compound; space group; system; theory; calculated band gap with spin-orbit coupling, negative for an overlap [eV]
hexagonal BaSb2Te4; P63mc, #186; temperature: 300, doping: 20; r2SCAN meta-GGA; 0.40